## InGa2BAs4 (Cm), (010) surface plane, 5.9 Å thick
HSE results
surface ionization potential (IP): 5.40 eV

## tungsten triselenide (Im-3)
r²SCAN results
lowest optical phonon frequency at Γ (imaginary shown as negative): 76.06 cm⁻¹

## TaPd8Zn2 (C2/m)
r²SCAN results
volume per atom: 14.8 Å³ per atom

## FeNi2PdN (P4/mmm)
r²SCAN results
d(log moment)/d(log volume): 0.49
bulk modulus: 214 GPa

## In7P6Sb (Cm)
r²SCAN results
remark: doubtful
directionally averaged hole effective mass (harmonic mean): 0.144 m₀

## Zr5Ti (Amm2)
r²SCAN results
principal component of the electric field gradient at the titanium site: 1.60 ×10²¹ V/m²
Ti quadrupolar asymmetry parameter ηQ: 0.08
Ti NQCC (absolute value): 9.56 MHz
Ti NQR frequency ν_NQR (highest line): 2.05 MHz

## HfTi2Ni4As4 (Pm)
HSE06+SOC results
relaxation-time-normalized conductivity at 300 K (undoped, third-highest principal value): 11 ×10¹⁸ per Ω m s
relaxation-time-normalized conductivity at 600 K (undoped, third-highest principal value): 13 ×10¹⁸ per Ω m s
relaxation-time-normalized conductivity at 900 K (undoped, third-highest principal value): 15 ×10¹⁸ per Ω m s

## MgCu2SiS2Se2 (Fmm2), (110) surface plane, 13.8 Å thick
r²SCAN results
calculated min. direct gap: 1.528 eV